Calculated properties

With r2SCAN meta-GGA, we obtain for hexagonal intermetallic Co₆NiPt (No. 187) a cell volume V of 90.88 Å³ and a number of atoms in the cell of 8. With r2SCAN meta-GGA, we obtain for rhombohedral indium gallium arsenide (In₂Ga₃As₅) (No. 160) a unit-cell volume (hexagonal axes) of 751.2 Å³, a number of formula units Z of 3 and a volume per atom of 25.04 Å³. Calculations on monoclinic sodium yttrium plutonium oxide (Na₂YPuO₄) (No. 10) with r²SCAN+U yield a unit cell volume (Z = 1) of 115.6 Å³ and a volume per atom of 14.45 Å³. With r²SCAN+U, we obtain for monoclinic lithium iron tungsten oxide (Li₄Fe₃WO₈) (No. 5) a conventional cell volume of 307.8 Å³ and a number of atoms in the cell of 32. With r2SCAN meta-GGA, we obtain for AlIn3N4 (Pm-3m) a volume of the unit cell of 94.07 Å³, a number of formula units Z of 1 and a volume per atom of 11.76 Å³. With r2SCAN meta-GGA, we obtain for Mg3PdBi (P21/m) a cell volume V of 218.6 Å³ and a number of atoms in the cell of 10. Calculations on tetragonal intermetallic Ir₅PtBe₃ (No. 107) with r2SCAN meta-GGA yield a unit-cell volume (18 atoms) of 216.2 Å³ and a volume per atom of 12.01 Å³. With r2SCAN meta-GGA, we obtain for orthorhombic GeMo₂N₄ (No. 39) a volume of the unit cell (112 atoms) of 1270 Å³. With MACE-MPA-0 (machine-learned potential), we obtain for KInRuH6 (P312) a volume of the conventional unit cell (Z = 1) of 117.2 Å³. Calculations on MoB (I41/amd) with r²SCAN+rVV10+SOC yield a volume of the unit cell of 163.9 Å³ and a number of atoms in the cell of 16. With r²SCAN+U, we obtain for monoclinic magnesium thorium vanadium oxide (MgThV₂O₈) (No. 4) a cell volume (24 atoms) of 303.8 Å³. Calculations on trigonal Si₂CGe (No. 156) with DFT (PBE) yield a volume of the conventional unit cell (4 atoms) of 62.22 Å³. Calculations on KPdCrF6 (R3) with r²SCAN+U yield a unit cell volume (hexagonal axes, Z = 6) of 800.8 Å³. Calculations on orthorhombic intermetallic Ca₃Mg₂In₃ (No. 71) with PET-OMAD-S (machine-learned potential) yield a unit-cell volume of 410.7 Å³ and a number of atoms in the cell of 16. Calculations on NiRu2 (P-3m1) with DFT (PBEsol) yield a unit-cell volume of 37.74 Å³, a number of formula units Z of 1 and a volume per atom of 12.58 Å³. With SCAN+rVV10, we obtain for hexagonal Ti₃C₂V (No. 194) a conventional cell volume (Z = 2) of 147.0 Å³ and a volume per atom of 12.25 Å³.